CoMnCrO4 in Imma; r²SCAN+U; formation energy per atom: -1.91 eV per atom
CsGeB3O7 in Pna21; r²SCAN shifted to the HSE06 gap; refractive index extrapolated to infinite wavelength: 1.58; optical permittivity ε_opt: 2.50; index of refraction at 589 nm: 1.59; Δn(λ → ∞): 0.022; birefringence at a wavelength of 589 nm: 0.022; Abbe value: 73
spinel MgCo2O4; r²SCAN+U; elastic tensor component C11: 284 GPa; elastic tensor component C12: 180 GPa; elastic tensor component C44: 121 GPa
Cd3MgS2Te2 in R3m; HISS+SOC; computed band gap Eg: 1.02 eV
η-AuSn4 in Ccce, strained +4.5% in shear between [010] and [001]; PBEsol; electronic DOS in a window of about ±0.2 eV centered on the Fermi energy: 0.451 states/eV per atom; shear stress: 0.234 GPa
C12H14CuN4O5 in C2; r²SCAN+rVV10; K0: 30 GPa
lead indium iodide Pb2InI5 in I4/mcm; r²SCAN+rVV10 shifted to the HSE06 gap; refractive index extrapolated to infinite wavelength: 2.72; optical permittivity ε_opt: 7.37; index of refraction at 589 nm: 3.01; Δn(λ → ∞): 0.062; birefringence at a wavelength of 589 nm: 0.086; photon energy hν at the 1 per micron onset of direct absorption: 2.83 eV
SrMgSn2 intermetallic in P4/mmm; r²SCAN; EFG tensor eigenvalue Vzz for Sr: -1.25 ×10²¹ V/m²; electric field gradient asymmetry η at the strontium nucleus: 0.00; abs(CQ) for Sr: 9.21 MHz; highest nuclear quadrupole resonance frequency of strontium: 1.53 MHz; EFG tensor eigenvalue Vzz for Mg: -0.09 ×10²¹ V/m²; electric field gradient asymmetry η at the magnesium nucleus: 0.00